DFT results

Crystal	Space group	Theory	Remark	Result
TiOHCl	Pmm2	r²SCAN	another spin order may be lower	net magnetisation 1.92 μB per formula unit
Ta4Nb3V	P4/mmm	r²SCAN	-	total spin moment 0.00 μB/formula unit
TaMoCo3Al3	Pmm2	HSE06	another spin order may be lower	net moment 4.53 μB/formula unit
AgAlSnS4	P4322	r²SCAN	-	net magnetisation 0.00 μB per formula unit
LaCo2As3	C2/c	r2SCAN+rVV10	the magnetic order is undecided	total spin moment per formula unit 1.18 μB
Be2B2O5	Imm2	HSEsol	-	magnetic moment 0.00 μB per formula unit
TlCuHgSe2	I-4m2	r2SCAN+rVV10	-	total magnetic moment 0.00 μB/formula unit
La2ON	P4/mmm	r2SCAN+rVV10	-	net magnetic moment 0.00 μB/formula unit
LiPF6 (lithium hexafluorophosphate)	P42/mcm	r²SCAN	-	magnetic moment 0.00 μB per formula unit
MnAu6Ag2	C2/m	MGGAC	-	total magnetic moment 4.50 μB/formula unit
YNb2Mn9	C2/m	r²SCAN	-	magnetic moment 0.00 μB/formula unit
LaGaSe2	R-3m	r2SCAN+rVV10	-	net moment per formula unit 0.00 μB